Computed values

Compound & Symmetry & System & Method & Remark & Result & observed \\
\hline
tetragonal MgZnInAl$_2$ & I4mm & - & HSE06 & doubtful: it includes the strain energy of another functional's geometry & formation energy from the elements 0.04 eV/atom & - \\
LiI & P63mc & - & r2SCAN+rVV10 and r2SCAN & signs depend on the cell's orientation & piezoelectric matrix element d$_{15}$ (strain-charge form) -17.7 pC/N; piezoelectric matrix element d$_{31}$ (strain-charge form) -7.3 pC/N; piezoelectric matrix element d$_{33}$ (strain-charge form) 14.2 pC/N & - \\
Rh2CoSb & I4/mmm & - & PBEsol+DMFT & - & largest persistent d-electron local moment in the paramagnet 1.406 μB; largest equal-time local magnetic moment of any d shell 1.781 μB; mass enhancement factor 3.409 & - \\
orthorhombic RbCuPu$_2$Se$_4$ & Cmcm & - & r2SCAN+rVV10 & - & average Bader volume of Rb 26.5 Å3; average Bader volume of Cu 14.7 Å3; average Bader volume of Pu 21.5 Å3; average Bader volume of Se 33.2 Å3 & - \\
orthorhombic La$_2$GeO$_4$Se & Pbcm & - & r2SCAN & - & electron effective mass along [100] 5.3 m0; electron mass parallel to the c-axis 5.5 m0; electron effective mass along b 8.2 m0 & - \\
ZnInGaO4 & R3m & Fe on Ga's site, in the growth that favours it most & r2SCAN with HSE06 band edges & - & defect formation energy with E$_F$ halfway between the VBM and CBM 0.09 eV & - \\
orthorhombic VFe$_2$Pd$_6$ & Fmmm & uniaxial ε_[001] = -3%, ε$_⊥$ = 0 & PBEsol & doubtful & mean distance to the closest neighbouring atom 2.569 Å; shortest Pd–neighbor distance in the first coordination shell 2.567 Å; distance from palladium to the furthest atom in its first coordination sphere 2.811 Å & - \\
YSc3Cu4 & P4/mmm & - & r2SCAN & - & volume per atom 17.9 A^3/atom & - \\
orthorhombic Ca$_3$Pd$_4$P$_4$ & Immm & - & r2SCAN & - & CIELAB lightness L* 68; color coordinate a* 4; CIELAB yellow-blue coordinate b* 2; CIE 1976 a,b chroma 5 & - \\
orthorhombic Y$_2$Zn & Pnma & - & r2SCAN & - & main component V$_{zz}$ of the EFG tensor at Zn -2.44 ×10²¹ V/m²; electric field gradient asymmetry η at the zinc nucleus 0.90; size of the Zn NMR quadrupolar coupling C$_Q$ 7.21 MHz; position of the highest-frequency peak in the zinc NQR spectrum 1.94 MHz & - \\
monoclinic La$_5$Bi$_2$O$_{12}$ & C2/m & - & r2SCAN & - & spectral reflectance R(λ) at 450 nm 16 %; spectral reflectance R(λ) at 550 nm 15 %; spectral reflectance R(λ) at 633 nm 14 %; spectral reflectance R(λ) at 650 nm 13 % & - \\
tetragonal Ni$_2$AuIn$_2$ (100) surface & P4/mbm & 10.3 Å thick & r2SCAN & - & γ$_{surf}$ 1.44 J m⁻² & - \\
interstitial Br at the Ge/Si(110) interface & - & 1.59×10¹⁴/cm² & r2SCAN & another sort of site lies lower & segregation energy from bulk Si -0.25 eV; segregation energy from bulk Ge -0.01 eV; E(impurity in Ge) − E(impurity in Si) -0.23 eV & - \\
Sm2YMn4Sn4 & Immm & - & PBEsol & - & calculated E$_g$ 0.00 eV & - \\
cristobalite-type BAsO$_4$ & - & Cl$_{\mathrm{O}}$ defect, at the defect's most favorable μ limit & r2SCAN with HSE06 band edges & - & defect formation energy with E$_F$ halfway between the VBM and CBM 2.61 eV & - \\
BaAl2SiS6 & P1 & at 600 K & r2SCAN & - & phonon frequency at which cumulative κ$_{lat}$ reaches 50% of the total 42 cm-1; phonon frequency at which cumulative κ$_{lat}$ reaches 90% of the total 253 cm-1 & - \\
ScRhIn2 & I4/mmm & - & r2SCAN & - & 3d-projected local density of states at the Fermi level per eV per scandium atom 0.60; 4d-projected local density of states at the Fermi level per eV per rhodium atom 0.32; 5s-projected local density of states at the Fermi level per eV per indium atom 0.057; 5p-projected local density of states at the Fermi level per eV per indium atom 0.33 & - \\
cubic Ba$_2$GaVO$_6$ & Fm$\bar{3}$m & - & DD-RSH-CAM & - & calculated E$_g$ 3.74 eV & - \\
Cu2ZnSiSe4 & Pmn21 & - & HSEsol & - & calculated E$_g$ 1.71 eV & band gap = 2.2 eV (wurtz-stannite, 300 K, indirect) \\
monoclinic K$_2$TcI$_6$ & P2$_1$/c & - & r2SCAN+rVV10 & - & avg. spin mag. moment per Tc (own + induced) 3 μB & - \\
MnAlF5 & Immm & - & MACE-MPA-0 (machine-learned potential) & - & lowest Γ-point phonon frequency excluding acoustic modes (imaginary reported as negative) 64.79 cm-1 & - \\
hexagonal KHgAs & P6$_3$/mmc & electrons in the conduction band & r2SCAN+SOC & The undoped crystal's own electrons and holes change the coefficient by 10 μV/K or more up to 10¹⁹ per cm³ at 300 K, up to 10¹⁹ at 600 K and up to 10²⁰ at 900 K, and the second set's often at heavier doping and lower temperature too. Those values hang on the gap, and on giving electrons and holes the same relaxation time. r2SCAN usually makes a gap too narrow & Seebeck coefficient at 600 K and a carrier concentration of 1e+18 cm⁻³ -81 uV/K; Seebeck coefficient at 600 K and a carrier concentration of 1e+19 cm⁻³ -95 uV/K; Seebeck coefficient at 600 K and a carrier concentration of 1e+20 cm⁻³ -91 uV/K & - \\
monoclinic Ti$_4$Ta$_2$C$_5$ (001) surface & C2/m & half a plane of C termination above Ti$_2$Ta & r2SCAN & - & γ$_{surf}$ 3.46 J m⁻² & - \\
TaS4 & C2/c & - & r2SCAN+rVV10 & - & S–S nearest-neighbor distance 2.07 Å; first-neighbor distance r(Ta–S) 2.48 Å & - \\
monoclinic BaIn$_3$Bi$_2$ & C2/m & - & r2SCAN+rVV10 & - & C$_{11}$ 52.8 GPa; C$_{12}$ 16.2 GPa; C$_{13}$ 23.1 GPa; C$_{22}$ 61.8 GPa; C$_{23}$ 24.3 GPa; C$_{33}$ 47.4 GPa & - \\
c-In$_2$O$_3$ & - & biaxially strained by +2.4% in the (001) plane & PBEsol & doubtful & low-frequency dielectric constant 12.1 & - \\
ScPd6Ag & P4/mmm & - & r2SCAN & - & interband ε$_2$ averaged over 800–2500 nm 36 & - \\
ScInTe3 & C2/m & - & r2SCAN & - & calculated direct gap E$_g$^dir 0.53 eV & - \\
trigonal TiPtSe$_2$Te$_2$ & P3m1 & - & rev-vdW-DF2 & - & D(E) averaged from about 0.2 eV below to about 0.2 eV above E$_F$ 0.440 states/eV per atom & - \\
orthorhombic TlSmMo$_2$O$_8$ & Pbcn & - & r2SCAN & - & electron effective mass for density of states calculations 1.9 m0; effective DOS N$_c$ (T = 300 K) 6.7e+19 per cm³; energy separation to the next conduction band 0.00 eV; effective hole mass 4.3 m0; DOS effective mass m*$_{DOS}$ (holes) 7.2 m0; valence-band effective DOS at 300 K 4.8e+20 per cm³ & - \\
orthorhombic Eu$_2$Ni$_2$SiC & Immm & - & r2SCAN & - & volumetric mass density 7.10 g cm⁻³; energy relative to competing phases 28 meV per atom; cohesive energy E$_c$ 4.75 eV/atom; density of states at the Fermi energy 0.71 per eV per atom & - \\
rhombohedral CuIrS$_2$ & R$\bar{3}$m & - & HSE06 & - & formation energy from the elements -0.49 eV/atom & - \\